DFT results

## RbDyHgTe3 (Cmcm)
r2SCAN results
remark: 4f moments left out
total magnetic moment: 0.00 μB/formula unit

## Li3BaC2 (C2/m)
PBEsol results
magnetic moment: 0.00 μB/formula unit

## BaMn2VO4(AsO4) (Ibca)
r2SCAN+U results
total spin moment: 0.00 μB per formula unit

## rhombohedral Cr2Se3
PBEsol results
net magnetic moment: 6.00 μB per formula unit